Computed values

Within r²SCAN, TmAlSi (space group Cmcm) is found to have an ε<sub>2</sub>^inter(0.5 eV) of 18, an ε<sub>2</sub>^inter(0.75 eV) of 19, an ε<sub>2</sub>^inter(1 eV) of 28, an ε<sub>2</sub>^inter(1.25 eV) of 26, an ε<sub>2</sub>^inter(1.5 eV) of 25 and an ε<sub>2</sub>^inter(2 eV) of 23.